r2SCAN gives Ga2Ca5P4 (Cmce, No. 64) a unit cell volume (44 atoms) of 1199 Å³.

r2SCAN+rVV10 predicts that BrF (Cmc21) has a volume of the unit cell (Z = 4) of 175.8 Å³ and a volume per atom of 21.97 Å³.

PBEsol predicts that ordered Ba0.5Sr0.5TiO3 (Fm-3m, No. 225) has a unit cell volume (40 atoms) of 487.7 Å³ and a volume per atom of 12.19 Å³.

PET-OMat-S (machine-learned potential) gives GaZnBa (P63/mmc, No. 194) a unit-cell volume (Z = 2) of 177.9 Å³.

PET-OMAD-S (machine-learned potential) gives MoAs2 (C2/m) a unit cell volume (Z = 4) of 198.5 Å³.

CHGNet 0.3.0 (machine-learned potential) predicts that Mg2CdZnO4 (C2/m) has a volume of the conventional unit cell of 525.1 Å³ and a number of formula units Z of 6.

HSEsol predicts that FeMg2H6 (Fm-3m, No. 225) has a volume of the conventional unit cell of 250.2 Å³ and a number of atoms in the cell of 36.

r2SCAN predicts that V5Cr4Co (P4/mmm) has a cell volume V of 124.8 Å³ and a number of formula units Z of 1.

PET-MAD-S 1.6 (machine-learned potential) gives K3Rb3H4Cl2 (C2) a conventional cell volume of 676.6 Å³, a number of formula units Z of 2 and a volume per atom of 28.19 Å³.

r2SCAN gives PtKRbTe2 (Imm2, No. 44) a unit cell volume of 341.3 Å³, a number of formula units Z of 2 and a volume per atom of 34.13 Å³.

r2SCAN+U+rVV10 predicts that Ni5(TeO3)4Br2 (C2/c) has a volume of the conventional unit cell (Z = 4) of 1401 Å³ and a volume per atom of 15.23 Å³.

r2SCAN gives CrLiNaO4 (Imma, No. 74) a conventional cell volume (Z = 4) of 310.2 Å³ and a volume per atom of 11.08 Å³.

r2SCAN predicts that Al3Ag2Ta (P4mm, No. 99) has a unit cell volume of 99.09 Å³, a number of formula units Z of 1 and a volume per atom of 16.52 Å³.

HSE06 gives KH2ClF6 (P-1, No. 2) a unit cell volume (Z = 1) of 154.5 Å³ and a volume per atom of 15.45 Å³.

PBE predicts that Ga4In4Ni4Ho (I4/mmm, No. 139) has a unit cell volume of 444.6 Å³ and a number of formula units Z of 2.

r2SCAN+rVV10 gives Ni2SeS (R3m) a cell volume (hexagonal axes) of 526.0 Å³ and a number of formula units Z of 9.

r2SCAN predicts that WLaN3 (R3c, No. 161) has a unit cell volume (hexagonal axes, 30 atoms) of 389.1 Å³ and a volume per atom of 12.97 Å³.

r2SCAN+U predicts that Mn7Ag8YF48 (P1, No. 1) has a volume of the unit cell of 835.2 Å³ and a number of atoms in the cell of 64.

PET-OMAD-S (machine-learned potential) gives AgNb2 (P4/nmm, No. 129) a unit cell volume of 103.8 Å³ and a number of formula units Z of 2.

r2SCAN gives Nb2Mo2Co7Ga4 (P-421m) a conventional cell volume (30 atoms) of 395.4 Å³.

r2SCAN gives W3GaSi5 (C2) a conventional cell volume of 245.3 Å³, a number of atoms in the cell of 18 and a volume per atom of 13.63 Å³.

PET-OMat-S (machine-learned potential) predicts that Hg4SeTe3 (Pm, No. 6) has a volume of the conventional unit cell of 282.7 Å³, a number of formula units Z of 1 and a volume per atom of 35.34 Å³.

PET-OMat-S (machine-learned potential) predicts that MoIn2O6 (P-31m, No. 162) has a conventional cell volume of 110.0 Å³ and a number of formula units Z of 1.

PET-OMat-S (machine-learned potential) gives cubic Laves phase Ru2Th a unit cell volume (24 atoms) of 452.1 Å³.